Simulation summary

ZrSn2C3 in Imm2 / GGA-PBEsol / K0: 136 GPa